Calculated properties

L11 PtCu [R-3m]; MACE-MPA-0 (machine-learned potential); unit-cell volume (hexagonal axes, 6 atoms): 83.94 Å³
Sr2AlBiO6 [I4/m, No. 87]; HSE06 hybrid DFT; unit cell volume (20 atoms): 248.1 Å³
cuprous phosphide (Cu3P) [P6_322, No. 182]; SG4; conventional cell volume (Z = 2): 109.1 Å³
Zr3Ru [P4/mmm, No. 123]; r2SCAN meta-GGA; cell volume V (Z = 1): 80.52 Å³
LuSeH [P-6m2, No. 187]; r2SCAN meta-GGA; volume of the unit cell: 46.63 Å³; number of formula units Z: 1; volume per atom: 15.54 Å³
ScTiN [P-6m2]; DFT-LDA; unit cell volume: 79.11 Å³; number of atoms in the cell: 6
KBi2 [Fd-3m]; DFT (PBEsol); unit cell volume: 866.4 Å³; number of atoms in the cell: 24
Li2AgCd [F-43m]; DFT (PBEsol); unit cell volume: 270.0 Å³; number of atoms in the cell: 16
vanadium (V) [Im-3m, No. 229]; EAM (force field); volume of the unit cell (2 atoms): 27.82 Å³
La2PdZrS5 [Cmc2_1, No. 36]; r2SCAN meta-GGA; conventional cell volume (Z = 4): 777.6 Å³
CuMgGa2Si3BN8 [Pc, No. 7]; HSE06 hybrid DFT; unit cell volume: 311.0 Å³; number of formula units Z: 2
InAl4P5 [I-4, No. 82]; LAK; unit cell volume (20 atoms): 435.8 Å³
KCaInSb2 [Cmme, No. 67]; r²SCAN+rVV10; unit cell volume: 744.2 Å³; number of formula units Z: 4
LaScN2 [Cmmm, No. 65]; HSE06 hybrid DFT; conventional cell volume: 360.6 Å³; number of formula units Z: 6
Rh3Pt12Zn [P4/mmm, No. 123]; r2SCAN meta-GGA; cell volume: 238.6 Å³; number of atoms in the cell: 16
CaLaRuCu [Amm2, No. 38]; vdW-DF-C09; cell volume V (8 atoms): 176.6 Å³
Ti15In6BiAs2 [Fmmm, No. 69]; PET-OMAD-S (machine-learned potential); cell volume V: 1665 Å³; number of formula units Z: 4
monoclinic gallium(III) oxide; r2SCAN meta-GGA; cell volume (20 atoms): 210.0 Å³; volume per atom: 10.50 Å³
B4As3P [P-43m, No. 215]; r2SCAN meta-GGA; unit cell volume: 105.3 Å³; number of formula units Z: 1
Ti4TaRu5 [P4/mmm, No. 123]; r2SCAN meta-GGA; unit cell volume: 146.6 Å³; number of formula units Z: 1; volume per atom: 14.66 Å³
HfRuIrIn [F-43m, No. 216]; r2SCAN meta-GGA; conventional cell volume (Z = 4): 266.2 Å³
Na2ClF [P4/mmm]; r2SCAN meta-GGA; unit cell volume: 71.39 Å³; number of atoms in the cell: 4
BaSrI4 [I41/amd]; HSEsol; unit cell volume: 1044 Å³; number of formula units Z: 4
scandium monoselenide (ScSe) [F-43m, No. 216]; DFT (PBEsol); volume of the unit cell (8 atoms): 212.4 Å³
BaLaCu2Ge2 [P4mm, No. 99]; BEEF-vdW; cell volume (Z = 1): 146.0 Å³; volume per atom: 24.34 Å³
Sn2SiGe4C [Pm, No. 6]; PET-OMat-S (machine-learned potential); unit-cell volume (8 atoms): 182.3 Å³
Hf3Zr3TcBi2 [P-62m, No. 189]; r2SCAN meta-GGA; conventional cell volume (9 atoms): 201.1 Å³; volume per atom: 22.34 Å³
Li2BiNbO6 [R3, No. 146]; DFT (PBEsol); unit cell volume (hexagonal axes): 330.7 Å³; number of atoms in the cell: 30; volume per atom: 11.02 Å³
high-temperature clinoenstatite (MgSiO3) [C2/c]; PET-OMat-S (machine-learned potential); conventional cell volume (Z = 8): 446.9 Å³; volume per atom: 11.17 Å³
CdMg4SSe4 [Imm2, No. 44]; DFT (PBEsol); cell volume (20 atoms): 526.0 Å³
thallium bismuth telluride (TlBiTe2) [R-3m, No. 166]; DFT (PBEsol); unit-cell volume (hexagonal axes, Z = 3): 405.1 Å³
Ta4CN [C2/m, No. 12]; HSE06 hybrid DFT; unit cell volume: 162.0 Å³; number of formula units Z: 2; volume per atom: 13.50 Å³